First-principles data

| Crystal | Space group | Case | Theory | Result |
|---|---|---|---|---|
| Zr5Te4 | I4/m | - | r2SCAN | Zr–Te nearest-neighbor distance 2.94 Å |
| Ni2SiO4 | Fd-3m | substitutional Se on the O site, 1 in 16 | r²SCAN+rVV10 | computed max. energy gap near E_F 0.786 eV; computed HOMO-LUMO energy gap ΔE_HL 0.786 eV |